| compound | symmetry | method | electronic density of states near the Fermi level (within about 0.2 eV) [states/eV per atom] | ⟨vF⟩ [10⁵ m/s] |
|---|---|---|---|---|
| V | Im-3m, cubic | HSE06 | 1.315 | 5.226 |